monoclinic Fe₂P₂O₇·2H₂O (P2₁/c) was studied in r2SCAN+U, where its elastic constant (C44) equals 43.6 GPa, its elastic constant (C55) equals 27.3 GPa, its elastic constant (C66) equals 26.0 GPa, its elastic constant (C15) equals -6.9 GPa, its elastic constant (C25) equals -9.2 GPa and its elastic constant (C35) equals -3.6 GPa.
Within r2SCAN meta-GGA, tetragonal MgAu₂Zn (P4/mmm) is found to have an elastic constant (C11) of 123 GPa, an elastic constant (C12) of 102 GPa, an elastic constant (C13) of 105 GPa, an elastic constant (C33) of 119 GPa, an elastic constant (C44) of 55.2 GPa and an elastic constant (C66) of 60.5 GPa.